DFT results

Crystal, Symmetry, System, Functional, Remark, Result
beta-Ga₂O₃, -, Ga vacancy paired with O-site S, DFT-HSE06, S_O–v_Ga(+3) can rearrange into a lower defect; S_O–v_Ga can rearrange into a lower defect, metastable transition level above valence band (+4/+3) 0.79 eV; metastable transition level below conduction band (+4/+3) 3.39 eV; metastable transition level above valence band (+3/+2) 3.36 eV; metastable transition level below conduction band (+3/+2) 0.83 eV
monoclinic InGaZnO₄, "P2/m, #10", "Zn vacancy paired with Zn-site Li, an ordered alloy", DFT-HSE06, -, metastable transition level above valence band (-1/-2) 1.35 eV; metastable transition level below conduction band (-1/-2) 1.63 eV